Computed values

Q: What does HSE06 give for BCr<sub>2</sub> in I4/mcm?
A: The conventional cell volume (Z = 4) is 108.6 Å³.

Q: What does r2SCAN+rVV10 give for FrGeCl3 in R3m?
A: The volume of the conventional unit cell (hexagonal axes, 15 atoms) is 471.9 Å³.

Q: What does PET-OMat-S (machine-learned potential) give for AlIn<sub>2</sub>N<sub>5</sub>Sc<sub>2</sub> in R3m?
A: The conventional cell volume (hexagonal axes) is 345.5 Å³, the number of formula units Z is 3 and the volume per atom is 11.52 Å³.

Task: estimate the EAM (force field) result for CoPt3Al6 in P3m1.
Answer: cell volume 159.5 Å³ and number of atoms in the cell 10

Task: estimate the r2SCAN+rVV10 result for HfLi<sub>3</sub>N<sub>3</sub>Sn in P3m1.
Answer: unit cell volume (8 atoms) 94.96 Å³

Q: What does PBEsol give for Ag<sub>4</sub>CoCu<sub>3</sub> in P3m1?
A: The unit-cell volume is 112.6 Å³ and the number of formula units Z is 1.

Task: estimate the r2SCAN result for CsGaO<sub>2</sub> in Ima2.
Answer: conventional cell volume (16 atoms) 285.6 Å³

Q: What does r2SCAN give for Ti3TaIn2C2 in P3m1?
A: The volume of the unit cell is 120.7 Å³ and the number of atoms in the cell is 8.

Q: What does GFN1-xTB (tight binding) give for ordered Ga<sub>0.375</sub>Al<sub>0.625</sub>As in Cm?
A: The volume of the conventional unit cell is 720.8 Å³ and the number of atoms in the cell is 32.

Q: What does PBE give for F<sub>6</sub>MnV<sub>2</sub> in P4<sub>2</sub>/mnm?
A: The unit cell volume (Z = 2) is 233.6 Å³.

Task: estimate the SevenNet-0 (machine-learned potential) result for ScTiCo8Au2 in P-4m2.
Answer: volume of the conventional unit cell 158.7 Å³ and number of atoms in the cell 12

Q: What does PBE+D3 give for CdS<sub>2</sub>Te<sub>2</sub>Zn<sub>3</sub> in P-4m2?
A: The conventional cell volume is 200.3 Å³ and the number of formula units Z is 1.

Task: estimate the r2SCAN result for Hf<sub>3</sub>Ni<sub>4</sub>Sb<sub>4</sub> in I-42m.
Answer: cell volume V (Z = 2) 435.4 Å³

Task: estimate the LDA result for Sn2STe in R-3m.
Answer: conventional cell volume (hexagonal axes) 318.9 Å³ and number of atoms in the cell 12

Task: estimate the r2SCAN+D3 result for V2AlC MAX phase in P63/mmc.
Answer: cell volume (Z = 2) 93.04 Å³ and volume per atom 11.63 Å³

Q: What does r2SCAN give for GeIrTe in P2<sub>1</sub>/c?
A: The cell volume V is 243.1 Å³ and the number of atoms in the cell is 12.